Simulation summary

Compound  Space group  Method  Unit cell volume (Z = 2) [Å³]
CdSrSi3  I4mm  PET-MAD-S 1.6 (machine-learned potential)  211.3